## CuGaLa (space group C2/m)
r2SCAN results
bare intraband plasma frequency ħω_p: 3.37 eV
smallest eigenvalue of the unscreened plasma frequency tensor: 2.89 eV
lowest plasmon frequency: 12.48 eV
absorptance averaged over the solar spectrum in the opaque limit: 44 %
luminous transmittance of a 10 nm thick film: 23 %
width of the energy range where the principal components of Re ε differ in sign: 0.00 eV

## AlAuNb2 (space group I4/mmm)
r2SCAN results
bare intraband plasma frequency ħω_p: 5.23 eV
smallest eigenvalue of the unscreened plasma frequency tensor: 4.24 eV
absorptance averaged over the solar spectrum in the opaque limit: 42 %
luminous transmittance of a 10 nm thick film: 17 %
average interband ε₂ between 800 and 2500 nm: 23

## zeta phase FeZn13
r2SCAN results
bare intraband plasma frequency ħω_p: 4.99 eV
smallest eigenvalue of the unscreened plasma frequency tensor: 4.60 eV
lowest plasmon frequency: 12.74 eV
negative of the ratio of the real to the imaginary part of the permittivity at 633 nm: 0.12
absorptance averaged over the solar spectrum in the opaque limit: 32 %
luminous transmittance of a 10 nm thick film: 10 %

## Gd3InN (space group Pm-3m)
r2SCAN results
bare intraband plasma frequency ħω_p: 2.75 eV
lowest plasmon frequency: 13.04 eV
absorptance averaged over the solar spectrum in the opaque limit: 54 %
luminous transmittance of a 10 nm thick film: 21 %
average interband ε₂ between 800 and 2500 nm: 12